Computed values

At the r2SCAN level, the (111) surface plane of InNi4Tm (No. 216) (top layer half a plane of In, then 3 Ni) shows a work function of 4.31 eV. According to r2SCAN, the (11-20) surface plane of GaRhZr (No. 189) (top layer half a plane of Ga, then 2 Zr) has a work function of 3.31 eV. According to r2SCAN, the (100) surface plane of Ir5Fe4V4 (No. 87) (9.4 Å thin film) (remark: doubtful) has a work function of 4.21 eV. At the r2SCAN level, the (001) surface of Cu3Al (Pmmn) shows a work function of 4.77 eV. At the r2SCAN level, the (100) surface plane of Fe4TiSc (No. 216) (top layer half a plane of Sc, then 2 Fe) shows a work function of 3.56 eV. According to r2SCAN, the (111) surface plane of inverse Heusler CoFe2Si (top layer Fe, then Si) has a work function of 3.58 eV. At the r2SCAN level, the (100) surface plane of Nb5Sr2O9 (No. 123) (top layer Sr2NbO4, then Nb4O5) shows a work function of 1.65 eV. According to PBEsol, the (001) surface of WRh (Pmma) has a work function of 5.02 eV. At the r2SCAN level, the (100) surface plane of Nb3MgBi6O18 (No. 1) (top layer O, then Bi) shows a work function of 6.12 eV. At the r2SCAN level, the (130) surface plane of Os4PrB4 (No. 86) shows a work function of 4.72 eV. At the r2SCAN level, the (10-1) surface plane of Mo2HfO6 (No. 14) shows a work function of 4.76 eV. According to HSE06, a (110)-oriented film of NbTi (ca. 10 Å thick, outermost niobium exchanged for tantalum) has a work function of 5.10 eV. According to r2SCAN, a (010)-oriented film of GaTi2Ge3 (thickness: approx. 11 Å, indexing: ordered cell, substitution: Nb for outermost Ti) has a work function of 4.59 eV. According to r²SCAN+rVV10, the (010) surface plane of Bi3In4 (No. 63) has a work function of 4.24 eV. At the HSE06 level, the (110) surface plane of PtIrSi (No. 216) (9.9 Å thin film) shows a work function of 5.09 eV. At the r2SCAN level, the (102) surface plane of AuFe (No. 129) shows a work function of 4.73 eV. At the r2SCAN level, the (010) surface plane of IrRu2W (No. 40) shows a work function of 4.96 eV. At the HSE06 level, the (100) surface plane of Fe2Sr2OSe2F2 (No. 139) (6.0 Å thin film) (remark: doubtful: the result may owe much to the strain of another method's geometry) shows a work function of 3.71 eV. According to r2SCAN, the (100) surface of Rh5Ge2Si (Pbam) (8.1 Å film) has a work function of 4.49 eV. At the r2SCAN level, the (110) surface of Hf3Zn3N (Fd-3m) (ending in Zn over Zn (out of ZnN), 2 Hf and Hf2Zn3N) shows a work function of 4.23 eV. At the r²SCAN+rVV10 level, the (100) surface plane of NbCrSe5 (No. 11) (top layer Se, then Se and Se) shows a work function of 4.93 eV. At the PBEsol+SOC level, the (100) surface plane of AlPd8Fe2 (No. 12) (6.6 Å thin film) shows a work function of 4.56 eV. According to r2SCAN, the (114) surface plane of Rh2CoFe4Mn (No. 129) has a work function of 4.63 eV. According to TM, the (100) surface plane of SnAu (No. 62) (8.7 Å thin film) has a work function of 4.34 eV.